Within r2SCAN, Ba$_2$GePt$_8$ in Amm2 is found to have a Ge 4p electron count per atom (filled states) of 2.9 and an occupied Ge 4p band center relative to the Fermi level of -3.91 eV.

OS$_4$Sr$_5$ in I4 was studied in r2SCAN+rVV10, where its O 2p electron count per atom (filled states) equals 5.4, its VBM-referenced center of mass of the occupied O 2p partial DOS equals -0.96 eV, its S 3p electron count per atom (filled states) equals 5.4 and its VBM-referenced center of mass of the occupied S 3p partial DOS equals -1.09 eV.

Ge$_4$Li$_4$Nd$_3$ in Immm was studied in r2SCAN, where its Nd 5d electron count per atom (filled states) equals 2.2, its occupied Nd 5d band center relative to the Fermi level equals -1.71 eV, its Ge 4s electron count per atom (filled states) equals 1.4, its occupied Ge 4s band center relative to the Fermi level equals -7.78 eV, its Ge 4p electron count per atom (filled states) equals 3.3 and its occupied Ge 4p band center relative to the Fermi level equals -1.56 eV.

C$_{17}$H$_{10}$BrNO$_4$ in P2$_1$ was studied in r2SCAN+rVV10, where its C 2p electron count per atom (filled states) equals 2.7, its VBM-referenced center of mass of the occupied C 2p partial DOS equals -4.68 eV, its H 1s electron count per atom (filled states) equals 0.7, its VBM-referenced center of mass of the occupied H 1s partial DOS equals -5.66 eV, its O 2p electron count per atom (filled states) equals 4.4 and its VBM-referenced center of mass of the occupied O 2p partial DOS equals -3.55 eV.

Within r2SCAN, AgBa$_2$Ge$_3$ in Fddd is found to have a Ge 4p electron count per atom (filled states) of 3.4 and an occupied Ge 4p band center relative to the Fermi level of -2.51 eV.

Fe$_2$Ga$_2$S$_5$ in P6$_3$/mmc was studied in r2SCAN+rVV10, where its Fe 3d electron count per atom (filled states) equals 6.4, its occupied Fe 3d band center relative to the Fermi level equals -3.56 eV, its Ga 4s electron count per atom (filled states) equals 1.0, its occupied Ga 4s band center relative to the Fermi level equals -9.44 eV, its Ga 4p electron count per atom (filled states) equals 1.6 and its S 3p electron count per atom (filled states) equals 4.7.

Ag$_2$AlY$_6$ in Immm was studied in r2SCAN, where its Y 4d electron count per atom (filled states) equals 2.0, its occupied Y 4d band center relative to the Fermi level equals -1.30 eV, its Ag 4d electron count per atom (filled states) equals 9.7, its occupied Ag 4d band center relative to the Fermi level equals -5.47 eV, its Al 3p electron count per atom (filled states) equals 2.6 and its occupied Al 3p band center relative to the Fermi level equals -1.73 eV.

ordered CdTe$_{0.2}$Se$_{0.8}$ in P3m1 was studied in r2SCAN+rVV10, where its Se 4p electron count per atom (filled states) equals 5.2 and its VBM-referenced center of mass of the occupied Se 4p partial DOS equals -2.66 eV.

Within r2SCAN, InPdTi$_2$ in P4/mmm is found to have an In 5p electron count per atom (filled states) of 2.5 and an occupied In 5p band center relative to the Fermi level of -3.29 eV.

ordered LaGa$_{0.5}$Al$_{0.5}$ in P4/mmm was studied in r2SCAN, where its La 5d electron count per atom (filled states) equals 2.2, its occupied La 5d band center relative to the Fermi level equals -1.84 eV, its La 4f electron count per atom (filled states) equals 0.2, its occupied La 4f band center relative to the Fermi level equals -0.98 eV, its Ga 4s electron count per atom (filled states) equals 1.2 and its occupied Ga 4s band center relative to the Fermi level equals -5.88 eV.

Within r2SCAN, BaIr$_2$Si$_2$ in P2$_1$/c is found to have a Ba 5p electron count per atom (filled states) of 6.0, an occupied Ba 5p band center relative to the Fermi level of -13.42 eV, an Ir 5d electron count per atom (filled states) of 8.2, an occupied Ir 5d band center relative to the Fermi level of -3.26 eV, a Si 3p electron count per atom (filled states) of 2.9 and an occupied Si 3p band center relative to the Fermi level of -3.86 eV.

Eu2SiO4(CO3) in P-1 was studied in r2SCAN, where its C 2p electron count per atom (filled states) equals 1.4, its VBM-referenced center of mass of the occupied C 2p partial DOS equals -6.23 eV, its O 2p electron count per atom (filled states) equals 4.9 and its VBM-referenced center of mass of the occupied O 2p partial DOS equals -2.77 eV.

C$_6$H$_8$ClNO in P2$_1$/c was studied in r2SCAN+rVV10, where its C 2p electron count per atom (filled states) equals 2.7, its VBM-referenced center of mass of the occupied C 2p partial DOS equals -4.85 eV, its H 1s electron count per atom (filled states) equals 0.6, its VBM-referenced center of mass of the occupied H 1s partial DOS equals -5.57 eV, its O 2p electron count per atom (filled states) equals 4.7 and its VBM-referenced center of mass of the occupied O 2p partial DOS equals -3.21 eV.

Pt$_3$ScTi$_2$ in P2/m was studied in r2SCAN, where its Sc 3d electron count per atom (filled states) equals 1.9, its occupied Sc 3d band center relative to the Fermi level equals -2.76 eV, its Ti 3d electron count per atom (filled states) equals 2.8, its occupied Ti 3d band center relative to the Fermi level equals -2.24 eV, its Pt 5d electron count per atom (filled states) equals 8.9 and its occupied Pt 5d band center relative to the Fermi level equals -4.06 eV.

Co$_3$H$_2$K$_2$O$_{10}$V$_2$ in C2/m was studied in r2SCAN+U, where its O 2p electron count per atom (filled states) equals 5.0, its VBM-referenced center of mass of the occupied O 2p partial DOS equals -3.08 eV, its H 1s electron count per atom (filled states) equals 0.3 and its VBM-referenced center of mass of the occupied H 1s partial DOS equals -6.75 eV.

CaGaMnO$_5$Sr in C2 was studied in r2SCAN+U, where its Mn 3d electron count per atom (filled states) equals 4.9, its VBM-referenced center of mass of the occupied Mn 3d partial DOS equals -3.56 eV, its Ga 4s electron count per atom (filled states) equals 0.5, its VBM-referenced center of mass of the occupied Ga 4s partial DOS equals -5.75 eV, its Ga 4p electron count per atom (filled states) equals 0.8 and its VBM-referenced center of mass of the occupied Ga 4p partial DOS equals -3.42 eV.

As$_4$CrLa$_2$Pt$_3$ in P$\bar{4}$m2 was studied in r2SCAN, where its Pt 5d electron count per atom (filled states) equals 8.8, its occupied Pt 5d band center relative to the Fermi level equals -4.09 eV, its As 4s electron count per atom (filled states) equals 1.6, its occupied As 4s band center relative to the Fermi level equals -11.90 eV, its As 4p electron count per atom (filled states) equals 3.6 and its occupied As 4p band center relative to the Fermi level equals -4.41 eV.

Within r2SCAN, Sr8MgAu2 in C2/m is found to have an Au 5d electron count per atom (filled states) of 9.9 and an occupied Au 5d band center relative to the Fermi level of -4.68 eV.

Within r2SCAN, Au$_3$In in P6$_3$/mmc is found to have an Au 5d electron count per atom (filled states) of 9.7, an occupied Au 5d band center relative to the Fermi level of -4.65 eV, an In 5s electron count per atom (filled states) of 1.3, an occupied In 5s band center relative to the Fermi level of -6.19 eV, an In 5p electron count per atom (filled states) of 2.4 and an occupied In 5p band center relative to the Fermi level of -4.16 eV.

AgTe2 in Pnnm was studied in r2SCAN+rVV10, where its Ag 4d electron count per atom (filled states) equals 9.8, its occupied Ag 4d band center relative to the Fermi level equals -4.60 eV, its Te 5s electron count per atom (filled states) equals 1.9, its occupied Te 5s band center relative to the Fermi level equals -11.52 eV, its Te 5p electron count per atom (filled states) equals 4.3 and its occupied Te 5p band center relative to the Fermi level equals -3.09 eV.

Bi$_2$MnO$_6$Pd in R3 was studied in r2SCAN+U, where its Pd 4d electron count per atom (filled states) equals 8.0, its VBM-referenced center of mass of the occupied Pd 4d partial DOS equals -4.02 eV, its O 2p electron count per atom (filled states) equals 5.0 and its VBM-referenced center of mass of the occupied O 2p partial DOS equals -3.75 eV.

GaYZn$_3$ in I4mm was studied in r2SCAN, where its Ga 4p electron count per atom (filled states) equals 3.3 and its occupied Ga 4p band center relative to the Fermi level equals -2.73 eV.

Within r2SCAN, Sc2MgFeC in P4/mmm is found to have a Sc 3d electron count per atom (filled states) of 2.0, an occupied Sc 3d band center relative to the Fermi level of -1.73 eV, a Fe 3d electron count per atom (filled states) of 6.7, an occupied Fe 3d band center relative to the Fermi level of -2.36 eV, a C 2p electron count per atom (filled states) of 3.6 and an occupied C 2p band center relative to the Fermi level of -3.47 eV.

BaBe2(BO3)2 in Fddd was studied in r2SCAN, where its Ba 5p electron count per atom (filled states) equals 5.9, its VBM-referenced center of mass of the occupied Ba 5p partial DOS equals -10.19 eV, its B 2p electron count per atom (filled states) equals 1.1, its VBM-referenced center of mass of the occupied B 2p partial DOS equals -4.27 eV, its O 2p electron count per atom (filled states) equals 5.0 and its VBM-referenced center of mass of the occupied O 2p partial DOS equals -2.61 eV.

Cu$_4$InMn$_2$Sn in R$\bar{3}$m was studied in r2SCAN, where its Mn 3d electron count per atom (filled states) equals 5.6, its occupied Mn 3d band center relative to the Fermi level equals -3.38 eV, its Cu 3d electron count per atom (filled states) equals 9.8, its occupied Cu 3d band center relative to the Fermi level equals -3.62 eV, its In 5s electron count per atom (filled states) equals 1.3 and its occupied In 5s band center relative to the Fermi level equals -6.86 eV.

Within r2SCAN+U, LaYCo2O6 in Pmc21 is found to have a La 5d electron count per atom (filled states) of 1.2, a VBM-referenced center of mass of the occupied La 5d partial DOS of -2.87 eV, a La 4f electron count per atom (filled states) of 0.2, a VBM-referenced center of mass of the occupied La 4f partial DOS of -1.82 eV, an Y 4d electron count per atom (filled states) of 1.1 and a VBM-referenced center of mass of the occupied Y 4d partial DOS of -2.96 eV.

Within r2SCAN+rVV10, LaInBi3 in P21/m is found to have a La 5d electron count per atom (filled states) of 2.1, an occupied La 5d band center relative to the Fermi level of -2.35 eV, a La 4f electron count per atom (filled states) of 0.2, an occupied La 4f band center relative to the Fermi level of -1.20 eV, an In 5s electron count per atom (filled states) of 1.6 and an occupied In 5s band center relative to the Fermi level of -4.66 eV.

Within r2SCAN+rVV10, Bi$_2$Cs$_2$PaTe$_6$ in C2/m is found to have a Cs 5p electron count per atom (filled states) of 6.0, a VBM-referenced center of mass of the occupied Cs 5p partial DOS of -9.47 eV, a Bi 6s electron count per atom (filled states) of 2.0, a VBM-referenced center of mass of the occupied Bi 6s partial DOS of -11.18 eV, a Bi 6p electron count per atom (filled states) of 2.5 and a Pa 6d electron count per atom (filled states) of 2.5.

Within r2SCAN, KAgF3 in Pnma is found to have a K 3p electron count per atom (filled states) of 6.0, a VBM-referenced center of mass of the occupied K 3p partial DOS of -11.85 eV, an Ag 4d electron count per atom (filled states) of 9.3, a VBM-referenced center of mass of the occupied Ag 4d partial DOS of -2.99 eV, a F 2p electron count per atom (filled states) of 5.7 and a VBM-referenced center of mass of the occupied F 2p partial DOS of -3.65 eV.

Within r2SCAN, Co$_7$Hf$_3$Ni$_2$ in R$\bar{3}$m is found to have a Hf 5d electron count per atom (filled states) of 3.2, an occupied Hf 5d band center relative to the Fermi level of -2.82 eV, a Co 3d electron count per atom (filled states) of 7.8, an occupied Co 3d band center relative to the Fermi level of -2.61 eV, a Ni 3d electron count per atom (filled states) of 8.8 and an occupied Ni 3d band center relative to the Fermi level of -2.15 eV.

Within r2SCAN, Al$_2$Au$_8$In in C2/m is found to have an Au 5d electron count per atom (filled states) of 9.7, an occupied Au 5d band center relative to the Fermi level of -5.06 eV, an In 5s electron count per atom (filled states) of 1.4, an occupied In 5s band center relative to the Fermi level of -5.96 eV, an In 5p electron count per atom (filled states) of 2.4 and an occupied In 5p band center relative to the Fermi level of -4.00 eV.

Within r2SCAN, BaPdRhO6 in P312 is found to have a Ba 5p electron count per atom (filled states) of 5.9, a VBM-referenced center of mass of the occupied Ba 5p partial DOS of -10.80 eV, a Pd 4d electron count per atom (filled states) of 7.8, a VBM-referenced center of mass of the occupied Pd 4d partial DOS of -4.11 eV, a Rh 4d electron count per atom (filled states) of 6.5 and a VBM-referenced center of mass of the occupied Rh 4d partial DOS of -4.59 eV.